Simulation summary

[rev-vdW-DF2] Ni2B in I4/mcm, #140 (remark: doubtful: it includes the strain energy of another functional's geometry): formation energy = -0.29 eV/atom [expt.: formation enthalpy = -0.22 eV/atom (tetragonal, 298 K)]
[r²SCAN] Ni3HgAlGa in Pmmm, #47, superlattice with 2/2 periodicity: formation energy = -0.30 eV/atom
[GGA-PBEsol] MgPdO3 in P6_3/mmc, #194: formation energy = -1.11 eV/atom
[r²SCAN] ScRu2Al10 in Cmcm, #63: formation energy = -0.52 eV/atom